Within r²SCAN+rVV10, amorphous In2O3-Ga2O3-ZnO-SnO2 (molar ratio 41.1:14:23.3:21.7) (remark: a learned potential made the glass; this method failed its lab check; its conductivities tend to be low) is found to have an Allen-Feldman thermal conductivity at 600 K of 0.921 W/m·K. Within r²SCAN+rVV10, amorphous Se61Sb30Ge9 (remark: a learned potential made the glass; this method failed its lab check; its conductivities tend to be low) is found to have an Allen-Feldman thermal conductivity at 600 K of 0.167 W/m·K. amorphous La77Lu23 oxynitride with 14% N was studied in r²SCAN+rVV10 (remark: a learned potential made the glass; this method failed its lab check; its conductivities tend to be low), where its Allen-Feldman thermal conductivity at 100 K equals 0.433 W/m·K, its Allen-Feldman thermal conductivity at 150 K equals 0.551 W/m·K, its Allen-Feldman thermal conductivity at 200 K equals 0.626 W/m·K, its Allen-Feldman thermal conductivity at 250 K equals 0.673 W/m·K, its Allen-Feldman thermal conductivity at 400 K equals 0.739 W/m·K and its Allen-Feldman thermal conductivity at 500 K equals 0.757 W/m·K. amorphous SnO2-Al2O3 (molar ratio 76.5:23.5) was studied in r²SCAN+rVV10 (remark: a learned potential made the glass; this method failed its lab check; its conductivities tend to be low), where its Allen-Feldman thermal conductivity at 600 K equals 1.04 W/m·K. Within r²SCAN+rVV10, amorphous Si53H26N11C10 at 2.254 g/cm³ (remark: a learned potential made the glass; the alloy has partly unmixed; this method failed its lab check; its conductivities tend to be low) is found to have an Allen-Feldman thermal conductivity at 600 K of 0.738 W/m·K. Within r²SCAN+rVV10, amorphous Se79As21 (remark: a learned potential made the glass; this method failed its lab check; its conductivities tend to be low) is found to have an Allen-Feldman thermal conductivity at 600 K of 0.136 W/m·K. amorphous Zr0.5Hf0.3La0.2O1.5N0.27 was studied in r²SCAN+rVV10 (remark: a learned potential made the glass; this method failed its lab check; its conductivities tend to be low), where its Allen-Feldman thermal conductivity at 600 K equals 0.958 W/m·K. Within r²SCAN+rVV10, amorphous Se37Ge26Te19Si18 (remark: a learned potential made the glass; this method failed its lab check; its conductivities tend to be low) is found to have an Allen-Feldman thermal conductivity at 100 K of 0.135 W/m·K, an Allen-Feldman thermal conductivity at 150 K of 0.143 W/m·K, an Allen-Feldman thermal conductivity at 200 K of 0.147 W/m·K, an Allen-Feldman thermal conductivity at 250 K of 0.149 W/m·K, an Allen-Feldman thermal conductivity at 400 K of 0.152 W/m·K and an Allen-Feldman thermal conductivity at 500 K of 0.153 W/m·K. Within r²SCAN+rVV10, amorphous SiO2-B2O3-ZnO (molar ratio 72:14.3:13.7) (remark: a learned potential made the glass; the cells have voids; this method failed its lab check; its conductivities tend to be low) is found to have an Allen-Feldman thermal conductivity at 100 K of 0.388 W/m·K, an Allen-Feldman thermal conductivity at 150 K of 0.526 W/m·K, an Allen-Feldman thermal conductivity at 200 K of 0.623 W/m·K, an Allen-Feldman thermal conductivity at 250 K of 0.695 W/m·K, an Allen-Feldman thermal conductivity at 400 K of 0.826 W/m·K and an Allen-Feldman thermal conductivity at 500 K of 0.876 W/m·K. amorphous Si0.65N0.16H0.19 (2.004 g/cc) was studied in r²SCAN+rVV10 (remark: a learned potential made the glass; this method failed its lab check; its conductivities tend to be low), where its Allen-Feldman thermal conductivity at 600 K equals 0.613 W/m·K. Within r²SCAN+rVV10, amorphous HfO2-ZrO2-Y2O3 (molar ratio 66.3:28.4:5.3) (remark: a learned potential made the glass; this method failed its lab check; its conductivities tend to be low) is found to have an Allen-Feldman thermal conductivity at 600 K of 1.04 W/m·K. Within r²SCAN+rVV10, amorphous Zr50Ti36Bi14 oxide (remark: a learned potential made the glass; this method failed its lab check; its conductivities tend to be low) is found to have an Allen-Feldman thermal conductivity at 100 K of 0.430 W/m·K, an Allen-Feldman thermal conductivity at 150 K of 0.628 W/m·K, an Allen-Feldman thermal conductivity at 200 K of 0.774 W/m·K, an Allen-Feldman thermal conductivity at 250 K of 0.877 W/m·K, an Allen-Feldman thermal conductivity at 400 K of 1.04 W/m·K and an Allen-Feldman thermal conductivity at 500 K of 1.09 W/m·K. amorphous Sn76Zn24 oxide was studied in r²SCAN+rVV10 (remark: a learned potential made the glass; this method failed its lab check; its conductivities tend to be low), where its Allen-Feldman thermal conductivity at 100 K equals 0.441 W/m·K, its Allen-Feldman thermal conductivity at 150 K equals 0.589 W/m·K, its Allen-Feldman thermal conductivity at 200 K equals 0.692 W/m·K, its Allen-Feldman thermal conductivity at 250 K equals 0.764 W/m·K, its Allen-Feldman thermal conductivity at 400 K equals 0.876 W/m·K and its Allen-Feldman thermal conductivity at 500 K equals 0.909 W/m·K. amorphous Si65Ba35 oxynitride with 55% N was studied in r²SCAN+rVV10 (remark: a learned potential made the glass; this method failed its lab check; its conductivities tend to be low), where its Allen-Feldman thermal conductivity at 100 K equals 0.289 W/m·K, its Allen-Feldman thermal conductivity at 150 K equals 0.398 W/m·K, its Allen-Feldman thermal conductivity at 200 K equals 0.479 W/m·K, its Allen-Feldman thermal conductivity at 250 K equals 0.538 W/m·K, its Allen-Feldman thermal conductivity at 400 K equals 0.643 W/m·K and its Allen-Feldman thermal conductivity at 500 K equals 0.680 W/m·K. Within r²SCAN+rVV10, amorphous Si85Al15 oxynitride with 52% N (remark: a learned potential made the glass; this method failed its lab check; its conductivities tend to be low) is found to have an Allen-Feldman thermal conductivity at 600 K of 1.56 W/m·K. amorphous Al50N50 was studied in r²SCAN+rVV10 (remark: a learned potential made the glass; this method failed its lab check; its conductivities tend to be low), where its Allen-Feldman thermal conductivity at 100 K equals 0.611 W/m·K, its Allen-Feldman thermal conductivity at 150 K equals 1.00 W/m·K, its Allen-Feldman thermal conductivity at 200 K equals 1.30 W/m·K, its Allen-Feldman thermal conductivity at 250 K equals 1.52 W/m·K, its Allen-Feldman thermal conductivity at 400 K equals 1.87 W/m·K and its Allen-Feldman thermal conductivity at 500 K equals 1.99 W/m·K. amorphous TiO2-Nb2O5-Ta2O5 (molar ratio 85.1:11.5:3.4) was studied in r²SCAN+rVV10 (remark: a learned potential made the glass; this method failed its lab check; its conductivities tend to be low), where its Allen-Feldman thermal conductivity at 600 K equals 1.30 W/m·K. amorphous MgO-ZrO2 (molar ratio 50:50) was studied in r²SCAN+rVV10 (remark: a learned potential made the glass; this method failed its lab check; its conductivities tend to be low), where its Allen-Feldman thermal conductivity at 600 K equals 1.30 W/m·K. amorphous Ta2O5-Al2O3 (molar ratio 75:25) was studied in r²SCAN+rVV10 (remark: a learned potential made the glass; this method failed its lab check; its conductivities tend to be low), where its Allen-Feldman thermal conductivity at 600 K equals 0.817 W/m·K. amorphous In0.95Zn0.05O1.475 was studied in r²SCAN+rVV10 (remark: a learned potential made the glass; this method failed its lab check; its conductivities tend to be low), where its Allen-Feldman thermal conductivity at 600 K equals 0.893 W/m·K. amorphous Ge43Se33Si24 was studied in r²SCAN+rVV10 (remark: a learned potential made the glass; this method failed its lab check; its conductivities tend to be low), where its Allen-Feldman thermal conductivity at 600 K equals 0.257 W/m·K. Within r²SCAN+rVV10, amorphous Al0.5Si0.5O1.5N0.17 (remark: a learned potential made the glass; this method failed its lab check; its conductivities tend to be low) is found to have an Allen-Feldman thermal conductivity at 100 K of 0.475 W/m·K, an Allen-Feldman thermal conductivity at 150 K of 0.714 W/m·K, an Allen-Feldman thermal conductivity at 200 K of 0.891 W/m·K, an Allen-Feldman thermal conductivity at 250 K of 1.02 W/m·K, an Allen-Feldman thermal conductivity at 400 K of 1.25 W/m·K and an Allen-Feldman thermal conductivity at 500 K of 1.32 W/m·K. Within r²SCAN+rVV10, amorphous La2O3-doped Al2O3 (5 mol% La2O3) (remark: a learned potential made the glass; this method failed its lab check; its conductivities tend to be low) is found to have an Allen-Feldman thermal conductivity at 100 K of 0.518 W/m·K, an Allen-Feldman thermal conductivity at 150 K of 0.833 W/m·K, an Allen-Feldman thermal conductivity at 200 K of 1.08 W/m·K, an Allen-Feldman thermal conductivity at 250 K of 1.27 W/m·K, an Allen-Feldman thermal conductivity at 400 K of 1.58 W/m·K and an Allen-Feldman thermal conductivity at 500 K of 1.68 W/m·K. amorphous Se48S26As16Te10 was studied in r²SCAN+rVV10 (remark: a learned potential made the glass; this method failed its lab check; its conductivities tend to be low), where its Allen-Feldman thermal conductivity at 600 K equals 0.135 W/m·K.